First-principles data

According to PET-OMat-S (machine-learned potential), hexagonal Pt-Al compound Pt₅Al [P6̄2m] has a volume of the unit cell of 92.47 Å³ and a number of formula units Z of 1.
According to r2SCAN, tetragonal Zr₂Ge₂SbTe [P4mm] has a volume of the conventional unit cell of 128.9 Å³ and a number of formula units Z of 1.
According to PET-OMat-S (machine-learned potential), orthorhombic Hf-Co-Ni-Pd compound Hf₄Co₂NiPd [Pmm2] has a cell volume V (Z = 2) of 266.5 Å³.
According to PBEsol, trigonal ScAl₂Si₂ (scandium aluminum silicide) [P3̄m1] has a volume of the conventional unit cell (Z = 1) of 90.55 Å³.